First-principles data

Task: estimate the r2SCAN meta-GGA result for a chemically disordered alloy of Ca₂Ge₀.₅Si₀.₅O₄ (space group No. 62).
Answer: heat of mixing 1.5 meV per atom, regular-solution interaction parameter 0.041 eV per shared site, mass per unit volume 3.28 g/cm³ and relative volume of mixing ΔV_mix/V_Vegard 0.0 %

Q: What does r2SCAN meta-GGA give for a chemically disordered alloy of Ba₃V₁.₈Nb₀.₂O₈ (space group No. 166)?
A: The heat of mixing is 1.6 meV per atom, the regular-solution interaction parameter is 0.115 eV per shared site, the mass per unit volume is 5.18 g/cm³ and the relative volume of mixing ΔV_mix/V_Vegard is 0.0 %.

Q: What does r2SCAN meta-GGA give for a chemically disordered alloy of V₃Si₀.₇₅Sn₀.₂₅ (space group No. 223)?
A: The heat of mixing is 14.3 meV per atom, the regular-solution interaction parameter is 0.305 eV per shared site, the net magnetic spin moment μ_spin is 0.00 Bohr magnetons per atom, the mass per unit volume is 6.32 g/cm³ and the relative volume of mixing ΔV_mix/V_Vegard is -1.1 %.

Q: What does r2SCAN+rVV10 give for a chemically disordered alloy of Cu₂GeTe₁.₄₆₇S₁.₅₃₃ (space group No. 44)?
A: The heat of mixing is 43.7 meV per atom, the regular-solution interaction parameter is 0.350 eV per shared site, the mass per unit volume is 5.51 g/cm³ and the relative volume of mixing ΔV_mix/V_Vegard is 0.1 %.

Task: estimate the r2SCAN meta-GGA result for a chemically disordered alloy of Co₀.₂₅₄Ir₀.₇₄₆ (space group No. 225).
Answer: heat of mixing 38.2 meV per atom, regular-solution interaction parameter 0.201 eV per shared site, net magnetic spin moment μ_spin 0.56 Bohr magnetons per atom, mass per unit volume 19.46 g/cm³ and relative volume of mixing ΔV_mix/V_Vegard 1.7 %

Task: estimate the r2SCAN+rVV10 result for a chemically disordered alloy of AgInSe₀.₂Te₁.₈ (space group No. 122).
Answer: heat of mixing 3.2 meV per atom, regular-solution interaction parameter 0.071 eV per shared site, mass per unit volume 5.92 g/cm³ and relative volume of mixing ΔV_mix/V_Vegard -0.1 %

Task: estimate the r2SCAN meta-GGA result for a random alloy of Cu0.875Ag0.125GaS2 (space group I-42d).
Answer: heat of mixing 6.1 meV per atom, regular-solution interaction parameter 0.221 eV per shared site, mass per unit volume 4.45 g/cm³ and relative volume of mixing ΔV_mix/V_Vegard 0.0 %

Task: estimate the r2SCAN+U result for a chemically disordered alloy of Mn₀.₅V₀.₅O₂ (space group No. 136).
Answer: heat of mixing -9.5 meV per atom, regular-solution interaction parameter -0.115 eV per shared site, mass per unit volume 4.93 g/cm³ and relative volume of mixing ΔV_mix/V_Vegard 0.0 %

Task: estimate the r2SCAN meta-GGA result for a chemically disordered alloy of Sr₂.₅Ca₁.₅IrO₆ (space group No. 167).
Answer: heat of mixing 3.9 meV per atom, regular-solution interaction parameter 0.046 eV per shared site, net magnetic spin moment μ_spin 0.09 Bohr magnetons per atom, mass per unit volume 6.09 g/cm³ and relative volume of mixing ΔV_mix/V_Vegard 0.4 %

Q: What does r2SCAN meta-GGA give for a chemically disordered alloy of CaGa₀.₄Al₃.₆O₇ (space group No. 15)?
A: The heat of mixing is 1.3 meV per atom, the regular-solution interaction parameter is 0.043 eV per shared site, the mass per unit volume is 3.06 g/cm³ and the relative volume of mixing ΔV_mix/V_Vegard is 0.0 %.

Task: estimate the r2SCAN meta-GGA result for a random alloy of Al0.875Mo0.125P (space group F-43m).
Answer: heat of mixing 68.5 meV per atom, regular-solution interaction parameter 1.253 eV per shared site, mass per unit volume 2.69 g/cm³ and relative volume of mixing ΔV_mix/V_Vegard 0.4 %

Q: What does r2SCAN meta-GGA give for a chemically disordered alloy of GdSc₀.₅Al₀.₅O₃ (space group No. 62)?
A: The heat of mixing is 28.1 meV per atom, the regular-solution interaction parameter is 0.562 eV per shared site, the net magnetic spin moment μ_spin is 0.00 Bohr magnetons per atom, the mass per unit volume is 6.98 g/cm³ and the relative volume of mixing ΔV_mix/V_Vegard is 0.6 %.

Q: What does r2SCAN+U give for a chemically disordered alloy of CaAl₀.₇₅V₁.₂₅O₄ (space group No. 62)?
A: The heat of mixing is 11.1 meV per atom, the regular-solution interaction parameter is 0.165 eV per shared site, the mass per unit volume is 4.39 g/cm³ and the relative volume of mixing ΔV_mix/V_Vegard is 0.1 %.

Q: What does r2SCAN meta-GGA give for a chemically disordered alloy of B₀.₀₆₇Al₀.₉₃₃N (space group No. 186)?
A: The heat of mixing is 59.8 meV per atom, the regular-solution interaction parameter is 1.922 eV per shared site, the mass per unit volume is 3.29 g/cm³ and the relative volume of mixing ΔV_mix/V_Vegard is 0.2 %.

Q: What does r2SCAN meta-GGA give for a random alloy of Co2Mn0.5V0.5Al (space group Fm-3m)?
A: The heat of mixing is -28.5 meV per atom, the regular-solution interaction parameter is -0.455 eV per shared site, the net magnetic spin moment μ_spin is 0.75 Bohr magnetons per atom, the mass per unit volume is 7.10 g/cm³ and the relative volume of mixing ΔV_mix/V_Vegard is 0.4 %.

Task: estimate the r2SCAN meta-GGA result for a chemically disordered alloy of Ru₀.₅Co₀.₅Ga (space group No. 221).
Answer: heat of mixing -1.2 meV per atom, regular-solution interaction parameter -0.010 eV per shared site, mass per unit volume 9.82 g/cm³ and relative volume of mixing ΔV_mix/V_Vegard 0.9 %

Q: What does r2SCAN meta-GGA give for a chemically disordered alloy of Ge₀.₀₇₅Zr₀.₉₂₅O₂ (space group No. 14)?
A: The heat of mixing is 23.6 meV per atom, the regular-solution interaction parameter is 1.021 eV per shared site, the mass per unit volume is 5.76 g/cm³ and the relative volume of mixing ΔV_mix/V_Vegard is 0.9 %.

Task: estimate the r2SCAN meta-GGA result for a chemically disordered alloy of Rh₀.₀₆₂In₀.₉₃₈N (space group No. 186).
Answer: heat of mixing 60.1 meV per atom, regular-solution interaction parameter 2.052 eV per shared site, net magnetic spin moment μ_spin 0.02 Bohr magnetons per atom, mass per unit volume 6.88 g/cm³ and relative volume of mixing ΔV_mix/V_Vegard 0.7 %

Q: What does r2SCAN+rVV10 give for a chemically disordered alloy of Ta₀.₇₅Nb₀.₂₅S₂ (space group No. 194)?
A: The heat of mixing is -1.5 meV per atom, the regular-solution interaction parameter is -0.024 eV per shared site, the mass per unit volume is 6.32 g/cm³ and the relative volume of mixing ΔV_mix/V_Vegard is 0.1 %.

Task: estimate the r2SCAN meta-GGA result for a chemically disordered alloy of Ti₂GaC₀.₂₅N₀.₇₅ (space group No. 194).
Answer: heat of mixing -9.9 meV per atom, regular-solution interaction parameter -0.211 eV per shared site, mass per unit volume 5.69 g/cm³ and relative volume of mixing ΔV_mix/V_Vegard -0.1 %

Task: estimate the r2SCAN meta-GGA result for a chemically disordered alloy of CdSi₀.₅Ge₀.₅P₂ (space group No. 122).
Answer: heat of mixing 1.2 meV per atom, regular-solution interaction parameter 0.019 eV per shared site, mass per unit volume 4.27 g/cm³ and relative volume of mixing ΔV_mix/V_Vegard 0.0 %

Task: estimate the r2SCAN meta-GGA result for a chemically disordered alloy of Mo₀.₅Cr₀.₅ (space group No. 229).
Answer: heat of mixing 122.1 meV per atom, regular-solution interaction parameter 0.488 eV per shared site, mass per unit volume 8.58 g/cm³ and relative volume of mixing ΔV_mix/V_Vegard 0.3 %

Task: estimate the r2SCAN meta-GGA result for a chemically disordered alloy of Ba₀.₂₅Sr₀.₇₅Gd₂O₄ (space group No. 62).
Answer: heat of mixing 3.4 meV per atom, regular-solution interaction parameter 0.126 eV per shared site, net magnetic spin moment μ_spin 0.00 Bohr magnetons per atom, mass per unit volume 7.37 g/cm³ and relative volume of mixing ΔV_mix/V_Vegard 0.1 %

Q: What does r2SCAN+rVV10 give for a chemically disordered alloy of O₀.₀₆₇Te₀.₉₃₃ (space group No. 152) (remark: The cell didn't keep the structure that is given, since its atoms moved up to 0.9 Å from their sites, so its values are those of a distorted form)?
A: The heat of mixing is -50.6 meV per atom, the regular-solution interaction parameter is -0.813 eV per shared site, the mass per unit volume is 6.02 g/cm³ and the relative volume of mixing ΔV_mix/V_Vegard is 2.4 %.

Q: What does r2SCAN meta-GGA give for a chemically disordered alloy of In₀.₅Cu₁.₅O (space group No. 224) (remark: The cell didn't keep the structure that is given, since its atoms moved up to 1.4 Å from their sites, so its values are those of a distorted form)?
A: The heat of mixing is -38.3 meV per atom, the regular-solution interaction parameter is -0.306 eV per shared site, the mass per unit volume is 6.41 g/cm³ and the relative volume of mixing ΔV_mix/V_Vegard is 0.1 %.

Q: What does r2SCAN meta-GGA give for a chemically disordered alloy of Y₀.₇₅Ga₁.₂₅Se₃ (space group No. 9) (remark: The cell didn't keep the structure that is given, since its atoms moved up to 2.6 Å from their sites, so its values are those of a distorted form)?
A: The heat of mixing is -28.6 meV per atom, the regular-solution interaction parameter is -0.305 eV per shared site, the mass per unit volume is 4.76 g/cm³ and the relative volume of mixing ΔV_mix/V_Vegard is -8.7 %.

Task: estimate the r2SCAN meta-GGA result for a chemically disordered alloy of Co₀.₇₅Al₁.₂₅O₃ (space group No. 167).
Answer: heat of mixing 22.1 meV per atom, regular-solution interaction parameter 0.236 eV per shared site, mass per unit volume 4.92 g/cm³ and relative volume of mixing ΔV_mix/V_Vegard 0.3 %

Task: estimate the r2SCAN meta-GGA result for a chemically disordered alloy of Zr₅Ag₀.₅Al₀.₅Sb₃ (space group No. 193).
Answer: heat of mixing -3.7 meV per atom, regular-solution interaction parameter -0.131 eV per shared site, net magnetic spin moment μ_spin 0.00 Bohr magnetons per atom, mass per unit volume 7.68 g/cm³ and relative volume of mixing ΔV_mix/V_Vegard 0.0 %

Q: What does r2SCAN meta-GGA give for a chemically disordered alloy of Nb₀.₇₅W₀.₂₅ (space group No. 229)?
A: The heat of mixing is -15.5 meV per atom, the regular-solution interaction parameter is -0.082 eV per shared site, the mass per unit volume is 11.04 g/cm³ and the relative volume of mixing ΔV_mix/V_Vegard is -0.5 %.

Task: estimate the r2SCAN+U result for a chemically disordered alloy of Mn₀.₇₅Mo₀.₂₅O₂ (space group No. 136).
Answer: heat of mixing -17.0 meV per atom, regular-solution interaction parameter -0.272 eV per shared site, net magnetic spin moment μ_spin 0.92 Bohr magnetons per atom, mass per unit volume 5.33 g/cm³ and relative volume of mixing ΔV_mix/V_Vegard 3.1 %

Q: What does r2SCAN meta-GGA give for a chemically disordered alloy of Ti₂Ga₀.₇₅Ge₀.₂₅C (space group No. 194)?
A: The heat of mixing is -9.2 meV per atom, the regular-solution interaction parameter is -0.197 eV per shared site, the mass per unit volume is 5.47 g/cm³ and the relative volume of mixing ΔV_mix/V_Vegard is -0.1 %.